Q: What does GGA-PBEsol give for SrCd2P2 (strontium cadmium phosphide) (space group P-3m1)?
A: The cell volume is 115.8 Å³, the number of atoms in the cell is 5 and the volume per atom is 23.16 Å³.

Q: What does r²SCAN give for LiCuSe (lithium copper selenide) (space group F-43m)?
A: The unit cell volume is 195.5 Å³ and the number of atoms in the cell is 12.